DFT (r2SCAN) run on MoNiAu₂ in P4mm, #99 finished: formation enthalpy = 0.09 eV per atom
r2SCAN+rVV10 run on a-HfTaBaOx (Hf:Ta:Ba = 56:34:10) (remark: a learned potential made the glass) finished: specific mass = 8.49 g/cm³
DFT (r2SCAN) run on Ga0.75Fe0.25P in F-43m, random alloy finished: ΔE_mix = 37.7 meV/atom, interaction parameter of mixing Ω_mix = 0.403 eV per shared site, volumetric mass density = 4.03 g/cm³, departure of the cell volume from Vegard's law (positive if larger) = 3.5 %
DFT (r2SCAN) run on Sc₂PdGa in P4/mmm, #123 finished: K0 = 101 GPa
r2SCAN+rVV10 run on CuInS₂(110) with a ZnSnP₂(110) overlayer finished: work of separation = 1.64 J m-2, min. cross-interface atomic distance = 2.23 angstrom, dipole at the interface = -0.04 eV
DFT (r2SCAN) run on TmNi₂B₂C in I4/mmm, #139 finished: small-sphere absorption in water over the 400–700 nm range = 17 μm²/μm³, small-sphere absorption in water over the 700–1350 nm range = 6.3 μm²/μm³
r2SCAN+U run on Cs2Ba2PuO6 in C2/m finished: formation energy relative to the convex hull = 42 meV/atom, volumetric mass density = 5.68 g/cm³
HSE06 with r2SCAN's spin-orbit shift run on MoS2 on BiI3 finished: computed band gap Eg of BiI₃ = 2.164 eV, computed band gap Eg of MoS₂ = 2.074 eV
DFT-PBEsol run on ordered Cs₂PtSTe₀.₅Se₀.₅ in Cm, #8, at 2 gigapascals (remark: doubtful) finished: average high-frequency dielectric constant = 6.718, direction-averaged n(0) = 2.592
DFT (r2SCAN) run on Y₂GeMoO₈ in I4̄, #82 finished: formation enthalpy = -2.91 eV per atom
hybrid DFT (HSE06) run on K2PuSi2O6 in R-3m finished: computed min. direct gap = 2.77 eV
DFT (r2SCAN) run on YFe₂Co₂ in I4/mmm, #139 finished: real part of the dielectric function at 633 nm = 1.0, ε2 at 633 nm = 26